First-principles data

With r2SCAN+rVV10 shifted to the HSE06 gap, we obtain for Cd₂TeSe [R3m, #160] a theoretical E_onset − E_g of 0.08 eV, an E_onset (direct absorption, α = 10/μm) of 2.99 eV, a direct absorption coefficient at 589 nm of 4.4 per μm and a η_max of an ideal 0.5 μm thick solar cell (direct transitions only) of 28.6 %.
Calculations on Ru₇Ba₂O₁₈ [P-1, #2] with r2SCAN shifted to the HSE06 gap yield a theoretical E_onset − E_g of 0.05 eV, an E_onset (direct absorption, α = 10/μm) of 1.22 eV, a direct absorption coefficient at 589 nm of 40 per μm and a η_max of an ideal 0.5 μm thick solar cell (direct transitions only) of 31.6 %.
With r2SCAN+rVV10 shifted to the HSE06 gap, we obtain for MnZn₂K₂Te₄ [C2/m, #12] a theoretical E_onset − E_g of 1.07 eV, an E_onset (direct absorption, α = 10/μm) of 3.30 eV, a direct absorption coefficient at 589 nm of 0.052 per μm and a η_max of an ideal 0.5 μm thick solar cell (direct transitions only) of 6.9 %.
Calculations on Li₂Fe₂O₉P₂F [P1, #1] with r2SCAN+U shifted to the HSE06 gap yield a theoretical E_onset − E_g of 0.03 eV, an E_onset (direct absorption, α = 10/μm) of 2.17 eV, a direct absorption coefficient at 589 nm of 7.3 per μm and a η_max of an ideal 0.5 μm thick solar cell (direct transitions only) of 25.6 %.
Calculations on beta-disodium disulfide with r2SCAN shifted to the HSE06 gap yield a theoretical E_onset − E_g of 0.03 eV, an E_onset (direct absorption, α = 10/μm) of 3.82 eV, a direct absorption coefficient at 589 nm of 0.00 per μm and a η_max of an ideal 0.5 μm thick solar cell (direct transitions only) of 14.4 %.
With r2SCAN+rVV10 shifted to the HSE06 gap, we obtain for ZnDyRbTe₃ [Cmcm, #63] (remark: 4f levels left out) a theoretical E_onset − E_g of 0.20 eV, an E_onset (direct absorption, α = 10/μm) of 2.84 eV, a direct absorption coefficient at 589 nm of 0.0054 per μm and a η_max of an ideal 0.5 μm thick solar cell (direct transitions only) of 15.0 %.
With r2SCAN+U shifted to the HSE06 gap, we obtain for CaCr4(PO4)4 [P1] a theoretical E_onset − E_g of 0.58 eV, an E_onset (direct absorption, α = 10/μm) of 2.85 eV, a direct absorption coefficient at 589 nm of 0.00 per μm and a η_max of an ideal 0.5 μm thick solar cell (direct transitions only) of 6.8 %.
With r2SCAN shifted to the HSE06 gap, we obtain for CmCoH₆ [R-3m, #166] a theoretical E_onset − E_g of 1.09 eV, an E_onset (direct absorption, α = 10/μm) of 2.94 eV, a direct absorption coefficient at 589 nm of 0.00 per μm and a η_max of an ideal 0.5 μm thick solar cell (direct transitions only) of 3.4 %.
Calculations on Ag₃Ce₂LiS₆ [C2/m, #12] with r2SCAN shifted to the HSE06 gap yield a theoretical E_onset − E_g of 0.12 eV, an E_onset (direct absorption, α = 10/μm) of 1.58 eV, a direct absorption coefficient at 589 nm of 30 per μm and a η_max of an ideal 0.5 μm thick solar cell (direct transitions only) of 30.2 %.
With r2SCAN+rVV10 shifted to the HSE06 gap, we obtain for ScIBr [P21/m] a theoretical E_onset − E_g of 0.01 eV, an E_onset (direct absorption, α = 10/μm) of 0.67 eV, a direct absorption coefficient at 589 nm of 29 per μm and a η_max of an ideal 0.5 μm thick solar cell (direct transitions only) of 20.9 %.
With r2SCAN+rVV10 shifted to the HSE06 gap, we obtain for Nb₃Bi₅O₁₅ [Pnc2, #30] a theoretical E_onset − E_g of 1.46 eV, an E_onset (direct absorption, α = 10/μm) of 4.74 eV, a direct absorption coefficient at 589 nm of 0.00 per μm and a η_max of an ideal 0.5 μm thick solar cell (direct transitions only) of 0.9 %.
Calculations on Cd₂PCl₂ [P2₁/c, #14] with r2SCAN shifted to the HSE06 gap yield a theoretical E_onset − E_g of 0.83 eV, an E_onset (direct absorption, α = 10/μm) of 3.52 eV, a direct absorption coefficient at 589 nm of 0.00 per μm and a η_max of an ideal 0.5 μm thick solar cell (direct transitions only) of 4.7 %.
With r2SCAN+U+rVV10 shifted to the HSE06 gap, we obtain for TlCuMnCl5 [C2/c] a theoretical E_onset − E_g of 0.14 eV, an E_onset (direct absorption, α = 10/μm) of 1.32 eV, a direct absorption coefficient at 589 nm of 14 per μm and a η_max of an ideal 0.5 μm thick solar cell (direct transitions only) of 28.5 %.
With r2SCAN+rVV10 shifted to the HSE06 gap, we obtain for Pr₂TeS₂ [P-3m1, #164] (remark: 4f levels left out) a theoretical E_onset − E_g of 0.49 eV, an E_onset (direct absorption, α = 10/μm) of 3.24 eV, a direct absorption coefficient at 589 nm of 0.00 per μm and a η_max of an ideal 0.5 μm thick solar cell (direct transitions only) of 5.1 %.
With r2SCAN+rVV10 shifted to the HSE06 gap, we obtain for (NH₃OH)C₃H₂O₂N₉ [P1, #1] a theoretical E_onset − E_g of 0.32 eV, an E_onset (direct absorption, α = 10/μm) of 2.51 eV, a direct absorption coefficient at 589 nm of 0.00 per μm and a η_max of an ideal 0.5 μm thick solar cell (direct transitions only) of 9.0 %.
With r2SCAN shifted to the HSE06 gap, we obtain for CuRb₃Ge₄ [Pmmn, #59] a theoretical E_onset − E_g of 0.27 eV, an E_onset (direct absorption, α = 10/μm) of 1.77 eV and a η_max of an ideal 0.5 μm thick solar cell (direct transitions only) of 23.3 %.